We ran HSE06 on FeSnOS [P4/nmm, No. 129] and found that its calculated band gap Eg is 0.72 eV.
We ran r2SCAN on Mg3Rh4Bi [R-3m, No. 166] and found that its shear modulus is 73.4 GPa, its elastic modulus (E) is 187 GPa, its Poisson ratio is 0.27, its crystal density is 9.18 g/cc, its bulk modulus is 138 GPa and its universal anisotropy index (5G_V/GR + KV/KR − 6) is 0.09.
We ran r²SCAN+rVV10 and r²SCAN on Mg2TeS [P3m1, No. 156] and found that its Fröhlich α (electrons) is 0.779, its electron polaron stabilization energy is 33 meV, its electron polaron mass is 0.31 m₀, its hole Fröhlich parameter αh is 1.59, its Eb (hole polaron) is 69 meV and its m_pol (holes) is 1.6 m₀.
When C6H4Cl2N2NiO [P2/c, No. 13] is calculated with r²SCAN+rVV10, the total magnon bandwidth W_mag is 30 meV.
When PrNiIn4 [Cmcm, No. 63] is calculated with r2SCAN, the L* is 82, the CIELAB a* (+ red, − green) is -1, the color parameter b* is 0.00 and the C* (CIELAB color) is 1.
When V6IrGa [Pm-3, No. 200] is calculated with r2SCAN, the L* is 84, the CIELAB a* (+ red, − green) is -2, the color parameter b* is 2 and the C* (CIELAB color) is 3.
When Cr3NbHf2N6 [P3m1, No. 156] (at p = 5 GPa) is calculated with PBEsol+DMFT, the largest persistent d-electron local moment in the paramagnet is 2.405 μB and the maximum short-time (τ = 0) d-shell moment is 2.750 μB.
We ran r2SCAN on Sr4Be4Si19 [I-43m] and found that its shear modulus is 60 GPa and its elastic modulus (E) is 144 GPa.